compound & space group & system & method & remark & orbital magnetic moment of the most magnetic element [μB] \\
\hline
MnHg$_3$Se$_4$ & P$\bar{4}$3m & +1% equibiaxial strain in (111) & GGA-PBEsol & doubtful: the differences between the cells may be largely numerical noise or rounding & 0.012 \\